When Ni2RhB (Cmcm) is calculated with r²SCAN, the volume of the unit cell is 160.8 Å³ and the number of atoms in the cell is 16.
We ran r2SCAN+D3 on pyrite-type ruthenium disulphide and found that its volume of the conventional unit cell (Z = 4) is 176.3 Å³.
We ran r²SCAN on Nb3Ta2O12 (Pbcn, No. 60) and found that its cell volume is 1239 Å³ and its number of atoms in the cell is 68.
When Co4Mn3Si (R-3m, No. 166) is calculated with r²SCAN, the unit cell volume (hexagonal axes) is 268.1 Å³ and the number of formula units Z is 3.
When Be2Ge (Fm-3m, No. 225) is calculated with r²SCAN, the cell volume V is 153.7 Å³, the number of formula units Z is 4 and the volume per atom is 12.81 Å³.
When Zn3MgTe4 (P-4m2, No. 115) is calculated with PET-OMAD-S (machine-learned potential), the volume of the unit cell is 234.1 Å³ and the number of formula units Z is 1.
When SbIn3S4Te2 (Cm) is calculated with GGA-PBEsol, the volume of the unit cell (Z = 2) is 628.0 Å³.
When TaNbTe4 (R3m) is calculated with LDA, the unit cell volume (hexagonal axes) is 448.9 Å³ and the number of formula units Z is 3.
When Zr5GaBi2 (Pnma) is calculated with r2SCAN+rVV10, the cell volume V (32 atoms) is 715.2 Å³.
We ran r²SCAN on PtPd7Fe4 (P-1, No. 2) and found that its volume of the conventional unit cell (Z = 1) is 171.0 Å³.
We ran GGA-PBEsol on Li6CSe (P-6m2, No. 187) (remark: doubtful) and found that its unit-cell volume (Z = 1) is 104.0 Å³.
We ran r2SCAN+D3(BJ) on carbon disulphide (Pnma, No. 62) and found that its unit-cell volume is 311.5 Å³, its number of atoms in the cell is 12 and its volume per atom is 25.96 Å³.